DFT (PBEsol) gives Al₅PBi₂Sb₂ (I-4m2) a unit cell volume (Z = 2) of 565.1 Å³.